ZrSiO4 (I41/amd), La on Zr's site next to N on O's site | HSE06 hybrid DFT (remark: La_Zr–N_O(+5) may not be converged; the host may rearrange around La_Zr–N_O(+5); shallow levels aren't counted) | highest stable charge: 5 e
monoclinic gallium sesquioxide, beryllium–zinc defect pair (Be_Ga–Zn_Ga) | HSE06 hybrid DFT (remark: the host may rearrange around Be_Ga–Zn_Ga(+2); shallow levels aren't counted) | highest stable charge: 2 e